Simulation summary

HSE06 gives InGaVF6 in P312 a calculated smallest valence-to-conduction band separation at the same k-point of 3.22 eV.